DFT results

Hf3ZrC2Se2 (P3m1) by r2SCAN -> energy above hull 0.0 meV/atom, cohesive energy 6.96 eV/atom, states at Fermi level 0.16 per eV per atom, unenhanced Sommerfeld coefficient 3.04 mJ/(mol K²), density 10.48 g/cm³, formation energy with spin-orbit coupling -1.327 eV/atom
FeIrTe₄ (P2₁/c, No. 14) by r2SCAN -> energy above hull 60 meV/atom, cohesive energy 3.66 eV/atom, states at Fermi level 0.14 per eV per atom, unenhanced Sommerfeld coefficient 2.04 mJ/(mol K²), density 9.03 g/cm³, formation energy with spin-orbit coupling -0.170 eV/atom
Au₂Ba₆PtRh (R3, No. 146) by r2SCAN -> energy above hull 46 meV/atom, cohesive energy 3.57 eV/atom, states at Fermi level 0.69 per eV per atom, unenhanced Sommerfeld coefficient 16.3 mJ/(mol K²), density 6.19 g/cm³, formation energy with spin-orbit coupling -0.532 eV/atom
InNdRh (P6̄2m, No. 189) by r2SCAN -> energy above hull 6 meV/atom, states at Fermi level 0.71 per eV per atom, unenhanced Sommerfeld coefficient 5.04 mJ/(mol K²), density 8.95 g/cm³ [expt.: density 9.1 g/cm³ (Fe2P type)]